formula, symmetry, functional, result
orthorhombic Sr-La-Ir compound SrLaIr, Cmcm, MACE-MPA-0 (machine-learned potential), cell volume V (Z = 4) 402.5 Å³
cubic Li-Rh-Ga compound LiRh2Ga, Fm-3m, HSE06 hybrid DFT, cell volume V 203.3 Å³; number of atoms in the cell 16